Al3C (P1)
functional: r2SCAN
atomic volume: 13.5 Å3/atom

Sc3AlO (Cmcm)
functional: r2SCAN
unscreened plasma energy ħω_pl: 3.3 eV
root-mean-square Fermi velocity: 0.34 ×10⁶ m/s
total density of states at E_F (spin up + spin down): 0.64 per eV per atom
λ: 0.32
electron-phonon coupling parameter for transport: 0.39
energy below which phonons contribute 50% of the transport coupling constant λ_tr: 24 meV

Ti2InSb3 (P-4m2)
functional: r2SCAN
electric field gradient V_zz at Ti: -1.74 ×10²¹ V/m²
η of the EFG at Ti: 0.82
Ti quadrupolar coupling magnitude: 10.4 MHz
highest ν_NQR(Ti): 2.06 MHz
electric field gradient V_zz at In: -8.44 ×10²¹ V/m²
η of the EFG at In: 0.02

corundum-type Mg4Ta2O9, H_i, at the allowed chemical potentials that minimize its formation energy
functional: r2SCAN with HSE06 band edges
formation energy E_f of the defect with charge +1 for a Fermi level at the top of the valence band: -2.03 eV
formation energy E_f of the defect with charge -1 for a Fermi level at the top of the valence band: 5.96 eV

MnGaAlO4 (Cmcm), T = 600 K
functional: r2SCAN+U
median heat-carrier MFP: 16 nm
median speed of heat-carrying phonons: 3.6 km/s
median lifetime of heat-carrying phonons: 3.8 ps

SrRhNiBiSb (Pma2), superlattice period 2 + 2
functional: SevenNet-l3i5 (machine-learned potential)
atomic volume: 22.9 Å3/atom

Sc2Nb2SnC3 (P63/mmc)
functional: PBEsol
atomic volume: 14.0 Å3/atom

SrCa2Se3 (P-3m1), Sr on Ca's site, in the growth that favours it most
functional: r2SCAN+rVV10 with HSE06 band edges
E_form (E_F at midgap): 0.08 eV

Sc2MgNi2 (Immm)
functional: r2SCAN
ρλ along the worst axis: 19.9 ×10⁻¹⁶ Ω m²

AuSbO3 (C2/m), Va_Au, in equilibrium with the host's decomposition products
functional: r2SCAN with HSE06 band edges
remark: further charges may be stable; The perfect crystal gains by a distortion that a defect or a carrier set off in another calculation, so it is probably unstable at 0 K, and these numbers are for the undistorted form
formation energy E_f of the defect with charge -1 for a Fermi level at the top of the valence band: 0.22 eV

Na2CdUBr8 (P2/m)
functional: r2SCAN+U
nearest-neighbour bond length d(Cd–Br): 2.61 Å
nearest-neighbour bond length d(U–Br): 2.77 Å
nearest-neighbour bond length d(Na–Br): 2.88 Å

Mn3OF8 (Cc)
functional: r2SCAN+U
Pugh's ductility index (B/G): 1.07
longitudinal sound velocity: 4.78 km/s
S-wave velocity V_S: 3.09 km/s
v_m: 3.39 km/s
Debye temperature (Θ_D): 443 K
amorphous limit of the lattice thermal conductivity: 1.2 W m⁻¹ K⁻¹